Computed values

Task: estimate the MACE-MPA-0 (machine-learned potential) result for CdInAlO4 (cadmium indium aluminum oxide) [R3m].
Answer: cell volume (hexagonal axes, 21 atoms) 266.4 Å³ and volume per atom 12.69 Å³

Q: What does r2SCAN meta-GGA give for Ba3SrSi6 (barium strontium silicide) [Amm2]?
A: The cell volume is 536.3 Å³ and the number of formula units Z is 2.

Task: estimate the SCAN result for L12 ScRh3.
Answer: cell volume (Z = 1) 58.52 Å³

Q: What does DFT (PBEsol) give for Ga2Al3AsSb4 [Cm]?
A: The cell volume is 554.6 Å³ and the number of formula units Z is 2.

Task: estimate the r2SCAN meta-GGA result for Lu6TcO12 [R-3].
Answer: cell volume (hexagonal axes, Z = 3) 729.6 Å³

Q: What does r2SCAN meta-GGA give for Y2PdGe2 [P4/mbm]?
A: The cell volume is 206.3 Å³ and the number of atoms in the cell is 10.

Q: What does PBEsol+D3(BJ) give for CsNaMg2AsP [Imm2]?
A: The cell volume is 614.9 Å³ and the number of formula units Z is 4.

Task: estimate the r²SCAN+rVV10 result for RbIn2TaCl8 [P2/m].
Answer: cell volume 365.5 Å³, number of atoms in the cell 12 and volume per atom 30.46 Å³

Task: estimate the r²SCAN+rVV10 result for Sn3As4 (tin arsenide) [P-43m].
Answer: cell volume (7 atoms) 192.8 Å³

Task: estimate the r2SCAN meta-GGA result for LaTh2SiN5 [I4/mcm].
Answer: cell volume (36 atoms) 514.4 Å³ and volume per atom 14.29 Å³

Task: estimate the DFT (PBEsol) result for TaNb7P8 [P2/m].
Answer: cell volume 254.3 Å³ and number of atoms in the cell 16

Task: estimate the r²SCAN+rVV10 result for Sr5As2P6 [C2/m].
Answer: cell volume (Z = 2) 681.2 Å³ and volume per atom 26.20 Å³